Formula	Symmetry	Theory	Shear modulus [GPa]	Young's modulus [GPa]	Poisson ratio	Density [g/cm³]	Hydrostatic bulk modulus [GPa]	Universal anisotropy index
MoEuO4F	P2_1/c	r²SCAN	35.0	91.6	0.31	5.38	79.1	0.18
ThCr2Si2-type Co2NdSi2	-	r²SCAN	97.9	238	0.22	6.91	139	0.58